titanium diantimonide (TiSb2) [No. 140], conduction electrons
functional: r2SCAN + SOC
remark: The undoped crystal's own electrons and holes change the coefficient by 10 μV/K or more up to 10²¹ per cm³ at 300 K, up to 10²¹ at 600 K and up to 10²¹ at 900 K, and the second set's often at heavier doping and lower temperature too. Those values hang on the overlap, and on giving electrons and holes the same relaxation time. HSE06 gives these bands no gap
thermopower at 900 K for a doping level of 1e+18 cm⁻³: -14 μV/K
thermopower at 900 K for a doping level of 1e+19 cm⁻³: -15 μV/K
thermopower at 900 K for a doping level of 1e+20 cm⁻³: -20 μV/K
thermopower at 900 K for a doping level of 1e+21 cm⁻³: -56 μV/K

LiB13C2 [No. 74], valence-band holes
functional: r2SCAN + SOC
thermopower at 900 K for a doping level of 1e+18 cm⁻³: 706 μV/K
thermopower at 900 K for a doping level of 1e+19 cm⁻³: 508 μV/K
thermopower at 900 K for a doping level of 1e+20 cm⁻³: 316 μV/K
thermopower at 900 K for a doping level of 1e+21 cm⁻³: 167 μV/K

Mg3Zr2 [No. 139]
functional: r²SCAN
enthalpy of formation: -0.02 eV per atom

YZn3N3 [P63/mmc]
functional: SOGGA11
electron band mass: 0.16 m₀

Li2Ti3VN6 [C2/m]
functional: PBEsol
density ρ: 4.58 g cm⁻³
electronic DOS g(E_F): 0.21 per eV per atom

ordered BeGe0.5Si0.5N2 [No. 82], conduction electrons
functional: HSE06 + SOC
thermopower at room temperature for a doping level of 1e+18 cm⁻³: -432 μV/K
thermopower at room temperature for a doping level of 1e+19 cm⁻³: -242 μV/K
thermopower at room temperature for a doping level of 1e+20 cm⁻³: -95 μV/K
thermopower at room temperature for a doping level of 1e+21 cm⁻³: -25 μV/K

Ba4AgIn2 [I4/mmm]
functional: r²SCAN
zz component of the Ba electric-field-gradient tensor in its principal axis system: -7.10 ×10²¹ V/m²
(V_xx − V_yy)/V_zz at the Ba site: 0.93
Ba quadrupolar coupling constant C_Q (absolute value): 40.5 MHz
frequency of the uppermost Ba NQR line: 23.0 MHz
zz component of the Ag electric-field-gradient tensor in its principal axis system: 3.45 ×10²¹ V/m²
(V_xx − V_yy)/V_zz at the Ag site: 0.00

CrHfCN [No. 123]
functional: N12
DOS near E_F (about ±0.4 eV): 0.349 states/eV per atom
maximum atom-resolved spin moment: 2.311 Bohr magnetons

V2Co3Si [No. 194]
functional: r²SCAN
magnetic moment: 0.00 μB/atom

MgHf4InN2 [No. 187]
functional: r²SCAN
2p orbital population per N atom (occupied states): 4.0
occupied N 2p band center relative to the Fermi level: -5.87 eV

Ta3RuCd2 [No. 123]
functional: vdW-DF
enthalpy of formation: 0.11 eV per atom

CaGeF6 [No. 225]
functional: HSE06
computed bandgap energy: 8.82 eV